Computed values

1. B<sub>3</sub>AsO<sub>6</sub> [C2, No. 5]: r²SCAN rigidity modulus 39.2 GPa, elastic modulus 96.0 GPa, negative ratio of transverse to axial strain 0.23, density ρ 3.14 g/cc, bulk modulus under hydrostatic loading 40.6 GPa, universal anisotropic index 8.4
2. Cs<sub>2</sub>AgVS<sub>4</sub> [Fddd, No. 70]: r²SCAN+rVV10 rigidity modulus 7.0 GPa, elastic modulus 18.9 GPa, negative ratio of transverse to axial strain 0.34, density ρ 3.79 g/cc, bulk modulus under hydrostatic loading 19.2 GPa, universal anisotropic index 4.4
3. Cs2Li3Br5 [C2/m]: r²SCAN+rVV10 rigidity modulus 9 GPa, elastic modulus 24 GPa
4. NiRhAs [P4/nmm, No. 129]: r²SCAN rigidity modulus 72 GPa, elastic modulus 193 GPa